We ran PET-OMAD-S (machine-learned potential) on Zr2HfGeO8 (P-1, No. 2) (2 + 2 superlattice) and found that its atomic volume is 10.9 Å³ per atom.
When Cd3BeS4 (I-42m, No. 121) is calculated with G0W0 from HSE06, the minimum direct G0W0 band gap (HSE06 starting point) is 3.33 eV and the Eg^dir − Eg (HSE06+G0W0) is 0.00 eV.
We ran Stillinger-Weber (force field) on Hg3Zn3Se4Te2 (P3m1, No. 156) (-4.5% uniaxial strain along [0001]) and found that its E(ε) − E(0) is 11.64 meV/atom and its uniaxial normal stress (compression negative) is -3.004 GPa.
When HgZnCoF6 (P-31c) is calculated with r2SCAN+U, the m*_DOS (electrons) is 0.48 m0, the conduction-band effective DOS at 300 K is 8.4e+18 cm⁻³, the gap to the next-higher conduction band in the same spin channel is 1.33 eV, the effective hole mass is 20 m0, the density of states effective mass of holes is 12 m0 and the hole effective density of states (Nv) at 300 K is 1e+21 cm⁻³.
We ran r2SCAN with HSE06 band edges on P on Si's site in Cu2ZnSiS4 (Pmn21) and found that its (1+/0) defect level above the top of the valence band is 1.49 eV, its (1+/0) defect level below the bottom of the conduction band is 1.18 eV, its (0/1-) defect level above the top of the valence band is 1.71 eV and its (0/1-) defect level below the bottom of the conduction band is 0.96 eV.
We ran HSE on SrRhAsO6 (P312, No. 149) and found that its calculated Eg is 1.48 eV.
We ran r2SCAN+rVV10 on PbSe(110) (Fm-3m) grown on NbRuSb(110) (F-43m) and found that its work of separation is 1.94 J/m2, its closest atomic contact across the interface is 2.54 Å and its dipole-induced potential shift at the interface is -0.280 eV.
When p-type transport in Ba2TeF2 (I4/mmm, No. 139) is calculated with HSE06 + spin-orbit coupling, the thermoelectric power (TEP) at 900 K with doping of 1e+18 per cubic centimetre is 737 μV K⁻¹, the thermoelectric power (TEP) at 900 K with doping of 1e+19 per cubic centimetre is 539 μV K⁻¹, the thermoelectric power (TEP) at 900 K with doping of 1e+20 per cubic centimetre is 345 μV K⁻¹ and the thermoelectric power (TEP) at 900 K with doping of 1e+21 per cubic centimetre is 175 μV K⁻¹.
We ran r2SCAN+rVV10 on NdBr2F (R3m, No. 160) and found that its n(Nd 5d) per atom summed over filled states is 1.2, its VBM-referenced center of mass of the occupied Nd 5d partial DOS is -2.59 eV, its n(Br 4p) per atom summed over filled states is 5.4, its VBM-referenced center of mass of the occupied Br 4p partial DOS is -1.17 eV, its n(F 2p) per atom summed over filled states is 5.5 and its VBM-referenced center of mass of the occupied F 2p partial DOS is -4.64 eV.
When substitutional In at the Al(001)/Ge(001) interface, on the Ge site (1.55×10¹⁴ per cm²) is calculated with r²SCAN (remark: an idealized interface; this method failed its lab check), the electron barrier change due to interface doping, ΦBn(doped) − ΦBn(clean) is 0.09 eV.
We ran r2SCAN+rVV10 on Mg2CdZn2Se5 (Imm2, No. 44) (at 300 K) and found that its lattice thermal conductivity κL is 6.5 W m-1 K-1, its isotopically pure κph is 6.7 W m-1 K-1, its lattice thermal conductivity including grain-boundary scattering (100 nm grains) is 3.4 W m-1 K-1, its lattice thermal diffusivity αL is 4.2 mm²/s, its heat capacity at constant volume (Cv) is 1.56 MJ/(m³ K) and its heat-capacity-weighted anharmonic phonon linewidth as a percentage of frequency is 1.1.
We ran r2SCAN+rVV10 with HSE06 band edges on H_i in Pd3P2S8 (P-3m1, No. 164) (in the growth that favours it most) (remark: further charges may be stable) and found that its formation energy in the +1 charge state with the Fermi level at the valence band maximum is -0.08 eV, its formation energy in the 0 charge state with the Fermi level at the valence band maximum is 1.79 eV and its formation energy in the -1 charge state with the Fermi level at the valence band maximum is 3.50 eV.